{"formula": "Cd4ZnSeTe4", "sg": "I-4m2", "xc": "PET-MAD-S 1.6+D3(BJ) (machine-learned potential)", "volume of the conventional unit cell [Å³]": 637.9, "number of formula units Z": 2}
{"formula": "Fe5Al3", "sg": "Im-3m", "xc": "MEAM (force field)", "volume of the conventional unit cell (16 atoms) [Å³]": 198.5}
{"formula": "Ba2Zn5O7", "sg": "Cmc21", "xc": "r2SCAN meta-GGA", "volume of the conventional unit cell [Å³]": 799.1, "number of atoms in the cell": 56}
{"formula": "Ca2NiZn2", "sg": "Immm", "xc": "PET-OMat-S (machine-learned potential)", "volume of the conventional unit cell (10 atoms) [Å³]": 215.9}
{"formula": "Sn2Cd2S3Se", "sg": "Pmm2", "xc": "MACE-MPA-0 (machine-learned potential)", "volume of the conventional unit cell [Å³]": 245.4, "number of atoms in the cell": 8}
{"formula": "Heusler Co2TiSi", "xc": "rVV10", "volume of the conventional unit cell [Å³]": 192.2, "number of atoms in the cell": 16}
{"formula": "TiHg2Cu3", "sg": "P-3m1", "xc": "DFT (PBEsol)", "volume of the conventional unit cell (Z = 1) [Å³]": 89.74, "volume per atom [Å³]": 14.96}
{"formula": "NaV2O4", "sg": "C2/c", "xc": "r²SCAN+D3", "volume of the conventional unit cell (Z = 4) [Å³]": 320.3}
{"formula": "double perovskite Sr2ScTaO6", "sg": "P21/c", "xc": "DFT (PBE)", "volume of the conventional unit cell (20 atoms) [Å³]": 267.4}
{"formula": "TaTi3C2Si2", "sg": "Pmm2", "xc": "r2SCAN meta-GGA", "volume of the conventional unit cell (8 atoms) [Å³]": 110.5}
{"formula": "fluorite-type PtSn2", "xc": "MS-B86bl", "volume of the conventional unit cell (Z = 4) [Å³]": 270.4}
{"formula": "Ti5Pt", "sg": "Cmmm", "xc": "r2SCAN meta-GGA", "volume of the conventional unit cell (Z = 2) [Å³]": 197.1}
{"formula": "Nb4W2CoCu", "sg": "R-3m", "xc": "r2SCAN meta-GGA", "volume of the conventional unit cell (hexagonal axes, 24 atoms) [Å³]": 384.4, "volume per atom [Å³]": 16.02}
{"formula": "MgI2·H2O", "sg": "Pnma", "xc": "r²SCAN+rVV10", "volume of the conventional unit cell [Å³]": 511.4, "number of atoms in the cell": 24}
{"formula": "C", "sg": "Fd-3m", "xc": "AM05", "volume of the conventional unit cell (8 atoms) [Å³]": 44.81}
{"formula": "CaPm2Al2O7", "sg": "I4/mmm", "xc": "r2SCAN meta-GGA", "volume of the conventional unit cell (Z = 2) [Å³]": 270.5, "volume per atom [Å³]": 11.27}
{"formula": "Nb4Si3", "sg": "I4/mmm", "xc": "DFT (PBEsol)", "volume of the conventional unit cell [Å³]": 219.6, "number of atoms in the cell": 14}
{"formula": "Ba3Y4O9", "sg": "R3", "xc": "DFT (PBEsol)", "volume of the conventional unit cell (hexagonal axes) [Å³]": 800.4, "number of atoms in the cell": 48, "volume per atom [Å³]": 16.67}
{"formula": "LiAsO2", "sg": "P3m1", "xc": "DFT-LDA", "volume of the conventional unit cell (4 atoms) [Å³]": 50.72}
{"formula": "RhAg2Ga", "sg": "P4/mmm", "xc": "PET-MAD-S 1.6 (machine-learned potential)", "volume of the conventional unit cell (Z = 1) [Å³]": 62.18}
{"formula": "Zr2PtPdAl2", "sg": "P-6m2", "xc": "DFT (PBEsol)", "volume of the conventional unit cell (6 atoms) [Å³]": 100.8, "volume per atom [Å³]": 16.80}
{"formula": "Li2PbGeS4", "sg": "I-42m", "xc": "DFT (PBE)", "volume of the conventional unit cell (Z = 2) [Å³]": 341.6}
{"formula": "Rb4CO2(C2O4)2", "sg": "P2/m", "xc": "r2SCAN meta-GGA", "volume of the conventional unit cell [Å³]": 325.1, "number of atoms in the cell": 19}
{"formula": "SiH4", "sg": "P21/c", "xc": "r²SCAN+rVV10", "volume of the conventional unit cell [Å³]": 245.0, "number of atoms in the cell": 20}